According to PET-OMat-S (machine-learned potential), Fe2 Ni3 Pt1 [#123] has a bulk modulus of 192 GPa.
According to r2SCAN, the (010) facet of Fe1 Se3 U1 [#63] (outermost layer half a plane of Fe, subsurface Se) has a moment within spheres of topmost atoms (Fe) of 3.05 μB and a moment within spheres of topmost atoms (U) of 1.94 μB.